Calculated properties

Cu2CdSiSSe3 (Cm)
functional: PET-OMAD-S+D3(BJ) (machine-learned potential)
unit cell volume (16 atoms): 325.3 Å³